{"formula": "LiCeBi2", "sg": "P4/nmm", "xc": "r2SCAN+rVV10", "EFG tensor eigenvalue V_zz for Li [×10²¹ V/m²]": 0.01}
{"formula": "HfCoGa2", "sg": "#63", "xc": "DFT (r2SCAN)", "density ρ [g/cm^3]": 10.51, "average nearest-neighbor distance [Å]": 2.467, "unit-cell edge length a [Å]": 3.990, "lattice parameter b [Å]": 9.402, "average Hf-site bond length (13 nearest neighbors) [Å]": 2.924}
{"formula": "rhombohedral Ga2O3(01-12)/rhombohedral MgTiO3(01-12), fit 2", "xc": "r2SCAN+rVV10", "interfacial work of separation [J/m2]": 3.14, "shortest distance across the interface [Å]": 1.88, "interfacial dipole [eV]": 0.773}
{"formula": "CdZn2S3", "sg": "#36", "case": "Li at the Zn position", "xc": "r2SCAN, against HSE06's band edges", "remark": "with a trapped carrier that spread in a larger cell", "donor ionization energy [eV]": 2.77}
{"formula": "gurimite (Ba3V2O8)", "case": "native O interstitial", "xc": "r2SCAN with HSE06 band edges", "ZPL energy for hole capture by the -1 charge state [eV]": 3.19, "Franck-Condon shift d_FC for capture of a hole by a center of charge -1 [eV]": 2.27, "peak emission energy E_em for hole capture at charge -1 (if radiative) [eV]": 0.91, "full width at half maximum of the emission band at 300 K for hole capture at charge -1 [eV]": 0.86}
{"formula": "Ti2MgZnGa2", "sg": "#187", "case": "1 + 1 superlattice", "xc": "SOGGA", "formation energy [eV atom⁻¹]": -0.27}
{"formula": "Sr2CaPbSe4", "sg": "P2/m", "case": "Bi substituting for Pb, 1 in 4", "xc": "MACE-MPA-0 (machine-learned potential)", "energy of substitution [eV]": 0.99}
{"formula": "Ca2Au3Ga", "sg": "#25", "xc": "DFT (r2SCAN)", "cell volume per atom [Å^3/atom]": 22.2}
{"formula": "TaCo3In2", "sg": "P4/mmm", "xc": "DFT (r2SCAN)", "C11 [GPa]": 250, "C12 [GPa]": 124, "C13 [GPa]": 105, "C33 [GPa]": 210, "C44 [GPa]": 82.2, "C66 [GPa]": 103}
{"formula": "Sr3TiV2O9", "sg": "#5", "xc": "r2SCAN+U", "shear modulus G [GPa]": 113, "elastic modulus [GPa]": 279, "Poisson's ratio": 0.23, "density ρ [g/cm^3]": 5.28, "inverse volume compressibility [GPa]": 175, "elastic anisotropy (universal index)": 0.01}
{"formula": "Bi2ZnF8", "sg": "#12", "case": "electrons as charge carriers", "xc": "r2SCAN + spin-orbit coupling", "maximum S²σ/τ at 300 K [×10¹⁰ W/(m K² s)]": 11, "maximum S²σ/τ at 600 K [×10¹⁰ W/(m K² s)]": 20, "maximum S²σ/τ at 900 K [×10¹⁰ W/(m K² s)]": 28}
{"formula": "Ni3PtCu4", "sg": "P2/m", "xc": "DFT (PBEsol)", "near-Fermi-level density of states (DOS, window half-width ≈ 0.2 eV) [states/eV per atom]": 0.925, "spin polarisation in the vicinity of the Fermi level [%]": -8.11, "highest spin moment of any atom [Bohr magnetons]": 0.089}
{"formula": "Ba2HfO4", "sg": "I4/mmm", "xc": "PET-MAD-S 1.6 (machine-learned potential)", "cell volume per atom [Å^3/atom]": 16.7}
{"formula": "BiP", "sg": "R3m", "xc": "hybrid DFT (HSE06)", "calculated smallest valence-to-conduction band separation at the same k-point [eV]": 0.50}
{"formula": "Li24MgZn7P4", "sg": "P3m1", "case": "(0001) surface", "xc": "RPBE", "energy of nitrogen adsorption with the revised Perdew–Burke–Ernzerhof (RPBE) functional [eV]": -0.60}
{"formula": "AgIn8Ga2", "sg": "Immm", "xc": "DFT (r2SCAN)", "per-atom electron population of the occupied Ga(4s) states": 1.3, "occupied Ga 4s band center relative to the Fermi level [eV]": -5.28, "per-atom electron population of the occupied Ga(4p) states": 1.9, "occupied Ga 4p band center relative to the Fermi level [eV]": -3.67}